Calculated properties

formula & symmetry & method & result \\
\hline
AlHSe & Pnnm & r2SCAN+rVV10 & minimum Al–H interatomic distance 1.57 angstrom; minimum Al–Se interatomic distance 2.43 angstrom \\
Mg$_5$ZrAu$_6$ intermetallic & Immm & r²SCAN & minimum Mg–Au interatomic distance 2.84 angstrom; minimum Zr–Au interatomic distance 2.86 angstrom \\
ZrRhIrCu & Pmmm & r²SCAN & minimum Ir–Cu interatomic distance 2.72 angstrom; minimum Zr–Rh interatomic distance 2.72 angstrom \\
thallium neptunium niobium oxide TlNpNbO$_6$ & P$\bar{3}$1c & r²SCAN & minimum Nb–O interatomic distance 2.00 angstrom; minimum Np–O interatomic distance 2.06 angstrom; minimum Tl–O interatomic distance 2.86 angstrom \\